DFT results

Ba2SrY2Cu2PtO10 (C2/m)
functional: DFT-r2SCAN
rms displacement at 298 K (Pt, a): 0.056 Å
rms displacement at 298 K (Pt, b): 0.061 Å
rms displacement at 298 K (Pt, c): 0.056 Å
rms displacement at 298 K (O, a): 0.083 Å
rms displacement at 298 K (O, b): 0.085 Å
rms displacement at 298 K (O, c): 0.087 Å

Ca2NbN3 (Cmc21)
functional: DFT-r2SCAN
rms displacement at 298 K (N, a): 0.085 Å
rms displacement at 298 K (N, b): 0.082 Å
rms displacement at 298 K (N, c): 0.092 Å